First-principles data

With DFT (r2SCAN), we obtain for Ir3 Ni5 [Cmmm] an energy above the ground-state hull of 67 meV/atom, a cohesion energy of 5.53 eV atom⁻¹, a density of states at the Fermi energy of 1.30 per eV per atom, a Sommerfeld parameter γ from the bare DOS at EF of 24.48 mJ/(mol K²), a ρ_calc of 15.05 g/cm³ and a spin-orbit-corrected formation energy per atom of 0.037 eV atom⁻¹.

With ab initio molecular dynamics (r²SCAN, at a learned potential's melting point), we obtain for La1 Pt2 Si2 [P4/nmm] a melting enthalpy ΔHm from first-principles molecular dynamics of 182.5 kJ/mol, a solid-to-liquid volumetric change at the melting point of 10.8 %, a volume of the solid at the calculated melting point from ab initio molecular dynamics of 19.78 Å^3/atom, an AIMD liquid density at the calculated melting point of 8.87 g/cm³ and an electronic density of states at the Fermi energy, N(EF), in the molten state at the predicted melting temperature (ab initio MD) of 0.47 per eV and atom.